Simulation summary

Calculations on Ge₂W₂Mo₃N₄Te₆S₂ [P3] with HSE06 yield a unit cell volume of 820.4 Å³, a number of formula units Z of 2 and a volume per atom of 21.59 Å³.
With r²SCAN, we obtain for antiperovskite Mg₃SbN a unit cell volume of 82.00 Å³ and a number of atoms in the cell of 5.
With PBEsol, we obtain for SnGeO4 [Cmmm] a unit cell volume of 129.3 Å³ and a number of atoms in the cell of 12.
With BLYP+D3(BJ), we obtain for Cd₃SSeTe [Imm2] a unit cell volume (Z = 2) of 353.7 Å³.